Crystal & Symmetry & Theory & Remark & Magnetization M [μ_B/atom] \\
\hline
rutile-type CoF$_{2}$ & - & AM05 & - & 1.0 \\
NaBa$_{4}$Al$_{2}$B$_{8}$O$_{18}$Br$_{3}$ & P4$_{2}$nm, tetragonal & r2SCAN & - & 0.0 \\
FeCo$_{3}$ & Fm$\bar{3}$m, cubic & r2SCAN & - & 2.1 \\
Cs5BiWO3 & Cmc21 & r2SCAN+rVV10 & the magnetic order is undecided & 0.1 \\
Sr6Ce2O9 & Cmcm & r2SCAN & the magnetic order is undecided & 0.1 \\
SrTa2N4 & P21/c & HSE06 & - & 0.0 \\
Hf3Ti2In4 & C2/m & r2SCAN & - & 0.0 \\
Ta2NbSe2S4 & Cm & r2SCAN+rVV10 & - & 0.0 \\